Simulation summary

| Crystal | Symmetry | Case | Method | Result |
|---|---|---|---|---|
| YCo2As2 | P4/nmm | - | r2SCAN | magnetisation 0.12 T; spin polarisation at Fermi level -6 % |
| BaCoIn3 | Pm-3m | - | PBEsol | lowest optical phonon at the zone centre (negative if imaginary) 68.03 cm⁻¹ |
| YCoGa | C2/m | - | r2SCAN | largest spin moment within a sphere 1.32 μB |
| KCaUBr6 | P-31c | - | r2SCAN+U | net magnetic moment 0.33 μB per atom |
| BaSr2Ir | Cmcm | - | r2SCAN+rVV10 | reflectance (450 nm) 44 %; reflectance (550 nm) 47 %; reflectance (633 nm) 47 %; reflectance (650 nm) 46 % |
| NiTeO4 | Imma | - | r2SCAN+U | mean phonon frequency (Ni) 228 cm-1; mean phonon frequency (Te) 239 cm-1; mean phonon frequency (O) 467 cm-1 |
| Y3Ru2Ge4 | C2/m | - | r2SCAN | absorption of a small sphere in water (400 to 700 nm) 15 μm²/μm³; absorption of a small sphere in water (700 to 1350 nm) 6.4 μm²/μm³ |
| MgHfRhIn | P4mm | - | r2SCAN | elastic constant (C11) 160 GPa; elastic constant (C12) 56.1 GPa; elastic constant (C13) 68.6 GPa; elastic constant (C33) 94.8 GPa; elastic constant (C44) 61.1 GPa; elastic constant (C66) 61.7 GPa |
| tetradymite-type Bi2Te2Se | R-3m | - | r2SCAN+rVV10 | thermal pressure at 300 K (a) 1.5 MPa/K; thermal pressure at 300 K (b) 1.5 MPa/K; thermal pressure at 300 K (c) 0.89 MPa/K |
| ordered ZnSe0.5S0.5 | P-4m2 | selenium on the sulfur site, in the growth that favours it most | r2SCAN with HSE06 band edges | formation energy with Fermi level at valence band top (charge 0) 0.02 eV |
| CaY2Ni4Al2 | C2/m | - | r2SCAN | elastic constant (C11) 118 GPa; elastic constant (C12) 64.3 GPa; elastic constant (C13) 63.2 GPa; elastic constant (C22) 153 GPa; elastic constant (C23) 77.4 GPa; elastic constant (C33) 144 GPa |
| GaAlTeO6 | P4_2nm | - | HSE06 | volume 9.9 Å³ per atom |